Simulation summary

[r2SCAN+rVV10] orthorhombic K₂PbPuCl₈ (Pmmm, orthorhombic): μ_0M_s = 0.14 T
[r2SCAN meta-GGA] ZrNi8Au3 (R3m): μ_0M_s = 0.23 T, spin polarization of the density of states at the Fermi level = -52 %
[r2SCAN+U] trigonal CaInUCl₆ (P-31c, trigonal): μ_0M_s = 0.12 T
[r2SCAN+U] monoclinic Mn₃O₂F₄ (C2, monoclinic): μ_0M_s = 1.45 T
[r2SCAN meta-GGA] Na4CeNp3S8 (R-3m): μ_0M_s = 0.39 T
[r2SCAN+U] monoclinic Cs₂UCl₂F₄ (C2/m, monoclinic): μ_0M_s = 0.095 T
[r2SCAN meta-GGA] tetragonal La₂Sc₂Sn₂O (I4/mmm, tetragonal): μ_0M_s = 0.12 T, spin polarization of the density of states at the Fermi level = 34 %
[r2SCAN meta-GGA] orthorhombic YSn (Cmcm, orthorhombic): μ_0M_s = 0.020 T, spin polarization of the density of states at the Fermi level = -9 %
[r2SCAN meta-GGA] tetragonal Mn₃FeNi₁₂ (P4/mmm, tetragonal): μ_0M_s = 1.44 T, spin polarization of the density of states at the Fermi level = -36 %
[r2SCAN+U+rVV10] monoclinic MnGe₅Cl₁₂ (C2/m, monoclinic): μ_0M_s = 0.13 T
[r2SCAN meta-GGA] orthorhombic La₃Y₄In₄ (Immm, orthorhombic): μ_0M_s = 0.080 T, spin polarization of the density of states at the Fermi level = 38 %
[r2SCAN meta-GGA] monoclinic VNiPt₄ (C2/m, monoclinic): μ_0M_s = 0.25 T, spin polarization of the density of states at the Fermi level = -1 %
[r2SCAN meta-GGA] orthorhombic ScAm₂NbO₇ (Imma, orthorhombic): μ_0M_s = 0.96 T
[r2SCAN+rVV10] trigonal LiAc₆Si₂S₁₄ (P3, trigonal): μ_0M_s = 0.016 T, spin polarization of the density of states at the Fermi level = -42 %
[r2SCAN+rVV10] rhombohedral Nb₄WSe₁₀ (R3m, rhombohedral): μ_0M_s = 0.12 T, spin polarization of the density of states at the Fermi level = -67 %
[r2SCAN meta-GGA] monoclinic FeCo₃B₄ (Pm, monoclinic): μ_0M_s = 0.20 T, spin polarization of the density of states at the Fermi level = -52 %
[r2SCAN meta-GGA] tetragonal MoFeIr₂ (I4/mmm, tetragonal): μ_0M_s = 0.55 T, spin polarization of the density of states at the Fermi level = -19 %
[r2SCAN meta-GGA] monoclinic KEuP₄O₁₂ (P2₁/c, monoclinic): μ_0M_s = 0.29 T
[r2SCAN+U] monoclinic Tl₃NpBr₆ (P2₁/c, monoclinic): μ_0M_s = 0.12 T
[r2SCAN+U] Cs2RbCrO4 (C2): μ_0M_s = 0.063 T
[r2SCAN meta-GGA] TiV5Fe6 (Cmmm): μ_0M_s = 0.33 T, spin polarization of the density of states at the Fermi level = 33 %
[r2SCAN meta-GGA] C15 UMn₂: μ_0M_s = 0.69 T, spin polarization of the density of states at the Fermi level = -56 %
[r2SCAN meta-GGA] rhombohedral Zr₃VFe₈ (R3m, rhombohedral): μ_0M_s = 0.89 T, spin polarization of the density of states at the Fermi level = -25 %
[r2SCAN+U] orthorhombic Eu₂BiFeO₇ (Imma, orthorhombic): μ_0M_s = 1.36 T, spin polarization of the density of states at the Fermi level = 100 %